Simulation summary

HSE06 hybrid DFT gives Cu on Zn's site next to S on O's site in wurtzite ZnO (P63mc) (remark: Cu_Zn–S_O(+4) may not be converged; Cu_Zn–S_O can rearrange into a lower defect) a metastable (4+/3+) defect level above the top of the valence band of 0.77 eV and a metastable (4+/3+) defect level below the bottom of the conduction band of 1.76 eV.
HSE06 hybrid DFT gives zirconium-site scandium next to oxygen-site chlorine (Sc_Zr–Cl_O) in monoclinic ZrO2 (P21/c, monoclinic) a metastable (3+/2+) defect level above the top of the valence band of 0.12 eV, a metastable (3+/2+) defect level below the bottom of the conduction band of 5.08 eV, a metastable (2+/+) defect level above the top of the valence band of 1.10 eV, a metastable (2+/+) defect level below the bottom of the conduction band of 4.11 eV, a metastable (+/0) defect level above the top of the valence band of 0.66 eV and a metastable donor ionization energy (+/0) of 4.55 eV.
HSE06 hybrid DFT gives gallium-site cadmium next to nitrogen-site carbon (Cd_Ga–C_N) in GaN (remark: C_N–Cd_Ga(+4) may not be converged) a metastable (4+/3+) defect level above the top of the valence band of 1.39 eV and a metastable (4+/3+) defect level below the bottom of the conduction band of 1.81 eV.
HSE06 hybrid DFT gives tin-site yttrium next to tin-site yttrium (Y_Sn–Y_Sn) in alpha-SnO (P4/nmm, tetragonal) a metastable (2+/+) defect level above the top of the valence band of 0.46 eV and a metastable (+/0) defect level above the top of the valence band of 0.32 eV.
HSE06 hybrid DFT predicts that Sn on Ga's site next to interstitial O in β-Ga2O3 (C2/m) (remark: Sn_Ga–O_i(+1) is lower with its parts further apart) has a metastable (+/0) defect level above the top of the valence band of 2.82 eV and a metastable donor ionization energy (+/0) of 1.37 eV.
HSE06 hybrid DFT gives N on O's site next to a vacancy of O in HfSiO4 (I41/amd) (remark: the host may rearrange around N_O–v_O(+6); N_O–v_O(+6) may not be converged) a metastable (6+/5+) defect level above the top of the valence band of 1.21 eV and a metastable (6+/5+) defect level below the bottom of the conduction band of 6.03 eV.
HSE06 hybrid DFT gives interstitial H in α-Al2O3 (R-3c) a metastable (+/0) defect level above the top of the valence band of 6.06 eV, a metastable donor ionization energy (+/0) of 2.04 eV, a metastable acceptor ionization energy (0/-) of 4.91 eV and a metastable (0/-) defect level below the bottom of the conduction band of 3.19 eV.
HSE06 hybrid DFT gives silicon-site phosphorus next to silicon-site phosphorus (P_Si–P_Si) in Si2N2O (Cmc21, orthorhombic) a metastable (-/2-) defect level above the top of the valence band of 5.19 eV and a metastable (-/2-) defect level below the bottom of the conduction band of 1.42 eV.
r2SCAN meta-GGA gives Nb on Ti's site next to a vacancy of Ti in rutile TiO2 (P42/mnm) (remark: sensitive to the host's soft mode; the host may rearrange around Nb_Ti–v_Ti(0)) a metastable acceptor ionization energy (0/-) of 0.49 eV.
HSE06 hybrid DFT gives hydrogen at an interstitial site next to an oxygen vacancy (H_i–V_O) in zircon (ZrSiO4) (remark: the atom fills the vacancy) a metastable (2+/+) defect level above the top of the valence band of 0.56 eV, a metastable (2+/+) defect level below the bottom of the conduction band of 5.89 eV, a metastable (+/0) defect level above the top of the valence band of 5.48 eV and a metastable donor ionization energy (+/0) of 0.97 eV.
HSE06 hybrid DFT predicts that Al on Hf's site next to Sr on Hf's site in HfO2 (Pca21) has a metastable (2+/+) defect level above the top of the valence band of 0.42 eV, a metastable (2+/+) defect level below the bottom of the conduction band of 5.66 eV, a metastable (2-/3-) defect level above the top of the valence band of 1.62 eV and a metastable (2-/3-) defect level below the bottom of the conduction band of 4.46 eV.
HSE06 hybrid DFT predicts that an antimony vacancy (V_Sb) in GaSb (remark: v_Sb(-1) can rearrange into a lower defect; v_Sb can rearrange into a lower defect) has a metastable acceptor ionization energy (0/-) of 0.29 eV and a metastable (0/-) defect level below the bottom of the conduction band of 0.46 eV.
HSE06 hybrid DFT gives a zinc vacancy (V_Zn) in InGaZnO4 (P2/m, monoclinic) (ordered alloy structure) a metastable acceptor ionization energy (0/-) of 1.22 eV, a metastable (0/-) defect level below the bottom of the conduction band of 1.76 eV, a metastable (-/2-) defect level above the top of the valence band of 1.11 eV and a metastable (-/2-) defect level below the bottom of the conduction band of 1.88 eV.
HSE06 hybrid DFT gives oxygen at an interstitial site next to silicon-site scandium (O_i–Sc_Si) in 4H-SiC a metastable (2-/3-) defect level above the top of the valence band of 2.08 eV and a metastable (2-/3-) defect level below the bottom of the conduction band of 1.06 eV.
r2SCAN meta-GGA predicts that N on O's site next to a vacancy of O in rutile GeO2 (P42/mnm) has a metastable (3+/2+) defect level above the top of the valence band of -1.17 eV, a metastable (+/0) defect level above the top of the valence band of 2.42 eV and a metastable acceptor ionization energy (0/-) of 1.89 eV.
HSE06 hybrid DFT predicts that a phosphorus vacancy next to phosphorus-site carbon (V_P–C_P) in InP has a metastable (2+/+) defect level above the top of the valence band of 0.71 eV, a metastable (2+/+) defect level below the bottom of the conduction band of 0.64 eV, a metastable (+/0) defect level above the top of the valence band of 0.30 eV and a metastable donor ionization energy (+/0) of 1.05 eV.